First-principles data

MnZrSe3 (P2_1/m) was studied in r2SCAN+rVV10, where its unit cell volume (Z = 4) equals 455.0 Å³ and its volume per atom equals 22.75 Å³.

Ti2Ta2Cr (P-1) was studied in HSE, where its unit cell volume equals 81.39 Å³ and its number of atoms in the cell equals 5.

Within SevenNet-0 (machine-learned potential), RuNi3Si2 (P-3m1) is found to have a unit cell volume of 69.91 Å³ and a number of atoms in the cell of 6.

Within GGA-PBE, Hf2WO7 (P-3) is found to have a unit cell volume of 304.0 Å³ and a number of formula units Z of 2.